First-principles data

Within PBEsol+DMFT, Al2Co (space group Fm-3m, cubic) is found to have a Sommerfeld constant of 5.610 mJ/(mol K²).